Calculated properties

At the HSE12s level, Ir2BC3 (#42) shows a theoretical band gap of 0.00 eV.
At the r2SCAN meta-GGA level, double perovskite BiYBa2O6 (#225) (remark: has imaginary modes) shows an electronic contribution to the dielectric constant of 4.31, an index of refraction (n) of 2.08, a linear birefringence of 0.000, a sub-bandgap reflectance of 0.123, an electronic polarisability of 20.0 Å³ per formula unit and a frequency of the highest polar LO mode of 676 1/cm.